DFT results

Calculations on SrMo₆Te₈ [R3̄] with HSE06 yield a calculated E_gap with SO coupling of 0.00 eV.
Calculations on Sr₂₄NbV₁₅O₆₄ [R3m] with HSE06 yield a calculated E_gap with SO coupling of 5.28 eV.
Calculations on Ca2Cu2Sn [C2/c] with r2SCAN yield a calculated E_gap with SO coupling of 0.00 eV.
Calculations on BaPd₄SnAs₂ [P4/mmm] with HSE06 yield a calculated E_gap with SO coupling of 0.00 eV.
With GW (G0W0@r2SCAN), we obtain for Ni-diopside (CaNiSi₂O₆) a calculated E_gap with SO coupling of 6.18 eV, a VBM quasiparticle weight Z of 0.71 and a quasi-particle pole strength at the conduction band bottom of 0.85.
Calculations on YIrPO [P4/nmm] with HSE06 yield a calculated E_gap with SO coupling of 0.00 eV.
Calculations on LaAuSb [Cm] with HSE06 yield a calculated E_gap with SO coupling of 0.00 eV.
Calculations on Y₅TaN₆ [C2/m] with HSE06 yield a calculated E_gap with SO coupling of 0.00 eV.
Calculations on YGaTe₂ [R3̄m] with r2SCAN+rVV10 yield a calculated E_gap with SO coupling of 0.00 eV.
Calculations on Ag₂ScTe₃ [C2/m] with HSE06 yield a calculated E_gap with SO coupling of 0.00 eV.
Calculations on In8Ga16AsN23 [Pm] with HSEsol yield a calculated E_gap with SO coupling of 1.76 eV, a mass per unit volume of 6.65 g/cm³ and an energy above the convex hull of competing phases of 70 meV per atom.
Calculations on a random alloy of (ScₓLu₁₋ₓ)₂O₃ (x = 0.104) [Ia3̄] with HSE06 yield a calculated E_gap with SO coupling of 5.24 eV.